DFT results

- MgZn5O6 (P31m): DD-RSH-CAM computed band gap 4.59 eV
- Pd9AuAl2 (P4/mmm): r2SCAN imaginary part of the interband dielectric function at 0.5 eV 128, imaginary part of the interband dielectric function at 0.75 eV 74, imaginary part of the interband dielectric function at 1 eV 42, imaginary part of the interband dielectric function at 1.25 eV 30, imaginary part of the interband dielectric function at 1.5 eV 26, imaginary part of the interband dielectric function at 2 eV 18
- Y3NiAlSe7 (P63), double counting: fixed, bands: r2scan, kelvin: 600: r2SCAN+DMFT at 600 K with a fixed double counting magnetic-ion contribution to the states at the poorer edge of the DMFT gap (0 if there is no gap or a wide band sets it) 25 %
- Sr3Li2Zn2As4 (P-3m1): HSE06 (remark: doubtful: it includes the strain energy of another functional's geometry) formation energy -0.98 eV per atom
- Hf2Ti4In2N (I4/mmm): r2SCAN Hf 5d orbital occupancy per atom 3.0, mean energy of the filled hafnium 5d states measured from the Fermi level -1.83 eV, Ti 3d orbital occupancy per atom 2.8, mean energy of the filled titanium 3d states measured from the Fermi level -1.38 eV, In 5s orbital occupancy per atom 1.1, mean energy of the filled indium 5s states measured from the Fermi level -6.42 eV
- GaTeI (Pmn21): HSE06 computed minimum direct band gap 2.52 eV, computed energy gap including spin-orbit interaction 1.97 eV, computed smallest same-k valence-to-conduction gap with SOC 2.17 eV
- VAg2 (P6/mmm): PBEsol (remark: not the ground state; doubtful) computed band gap 0.00 eV
- Rb2PbSi2O7 (C2/c): r2SCAN Rb-site Vzz -2.55 ×10²¹ V/m², EFG asymmetry parameter η at the Rb site 0.73, magnitude of the Rb quadrupole coupling constant 8.24 MHz, highest ν_NQR(Rb) 4.47 MHz, Pb-site Vzz 11.4 ×10²¹ V/m², EFG asymmetry parameter η at the Pb site 0.18
- BaTi4O9 (Pmmn): DD-r2SCANH with spin-orbit coupling computed band gap 4.96 eV; vs measured: band gap = 3.7 eV
- Mg2ZnO3 (P-3m1): r2SCAN lowest ω_opt(Γ) (< 0 if imaginary) 142.4 cm⁻¹, lattice thermal conductivity perpendicular to the c axis at 300 K 14.25 W m-1 K-1, directionally averaged lattice thermal conductivity at 300 K without isotope scattering 13.02 W m-1 K-1
- Fe2O2(TeO3) (P21/c): r2SCAN+U density 5.25 g/cm3, ΔE vs. competing phases 1 meV per atom
- AuAsSe (Pca21): r2SCAN+rVV10 and r2SCAN frequency of the strongest IR mode 257 cm⁻¹, maximum IR mode intensity 51.1 km/mol, total infrared absorption intensity 207 km/mol, highest LO frequency of the IR-active modes 261 cm⁻¹
- InSn2GeTe4 (P2/m): r2SCAN+rVV10 hyperbolic bandwidth 0.00 eV, interband ε2 averaged over 800–2500 nm 42
- La2Ir4CuSn3 (P-4m2): r2SCAN L* 76, CIE a* 2, CIELAB yellow-blue coordinate b* 0.00, C* 2
- Y6Pd5Ga (Cmmm): r2SCAN plasma energy 4.14 eV, root mean square (RMS) electron velocity on the Fermi surface 4.71 ×10⁵ m/s, resistivity–mean free path product (ρλ) 14.4 ×10⁻¹⁶ Ω m², min. plasma freq. 3.79 eV, highest plasma frequency ωp in any direction 4.32 eV, ρλ product along the best axis 12.7 ×10⁻¹⁶ Ω m²
- hexagonal GdCl3: r2SCAN magnetic moment per atom 1.75 μB per atom; vs measured: saturation moment per atom = 1.75 μB
- HfIn5 (Cmmm): LAK density of states within about 0.2 eV of the Fermi energy 0.447 states/eV per atom
- glassy As2Se3, holes trapped by the film itself, site-averaged: r2SCAN (remark: the same calculation in HSE06 missed its lab check; a learned potential made the glass) (2+/1+) thermodynamic transition level above the valence band edge 0.23 eV, (1+/0) thermodynamic transition level above the valence band edge -0.02 eV, (2+/0) thermodynamic transition level above the valence band edge 0.11 eV
- MnPtZnGa (I-4m2): r2SCAN ⟨V_Bader⟩(Mn) 11.3 Å^3, ⟨V_Bader⟩(Pt) 21.0 Å^3, ⟨V_Bader⟩(Zn) 11.9 Å^3, ⟨V_Bader⟩(Ga) 13.2 Å^3
- AgAu4Zn2 (I4/mmm): r2SCAN unscreened Drude plasma energy 6.35 eV, minimum unscreened plasma energy over polarizations 6.26 eV, plasmonic FOM (−Re ε/Im ε) at 633 nm 1.8, solar absorptance at zero transmittance 23 %, daylight transmittance of a 10 nm film 35 %, hyperbolic bandwidth 0.00 eV
- Ra2ScNpO6 (Fm-3m): r2SCAN computed band gap 1.03 eV
- Tl2NbBr6 (P21/c): r2SCAN+rVV10 shifted to the HSE06 gap long-wavelength refractive index 2.34, high-frequency relative permittivity 5.47, refractive index n (λ = 589 nm) 2.18, long-wavelength birefringence 0.068, optical birefringence at 589 nm 0.216, direct-transition absorption onset at α = 1 × 10⁴ cm⁻¹ 1.36 eV
- Ca2ZnRuO6 (C2/m): r2SCAN log-log slope of magnetic moment versus volume 0.05, B 150 GPa
- ordered Hg0.2Cd0.8S (R3m): HSE06 largest principal value of the lattice thermal conductivity tensor at 300 K (HSE06, phonon BTE) 5.12 W m-1 K-1